{"formula": "K2AlH5 (potassium aluminum hydride)", "sg": "P4/mmm", "xc": "MS2", "cell volume (8 atoms) [Å³]": 122.2}
{"formula": "magnesium orthogermanate (Mg2GeO4)", "sg": "P-3m1", "xc": "DFT-HSE06", "cell volume (Z = 2) [Å³]": 154.1, "volume per atom [Å³]": 11.01}
{"formula": "intermetallic Au4Sn", "sg": "I4/m", "xc": "r2SCAN+SOC", "unit cell volume (10 atoms) [Å³]": 184.3}
{"formula": "intermetallic Hf3PtZn2", "sg": "P-3m1", "xc": "PET-OMat-S (machine-learned potential)", "unit cell volume (Z = 1) [Å³]": 109.2}